{"compound": "VCu₃", "space_group": "Pmmn", "method": "MS2", "remark": "doubtful: it includes the strain energy of another functional's geometry", "energy relative to the Fm-3m structure [meV/atom]": -3.16}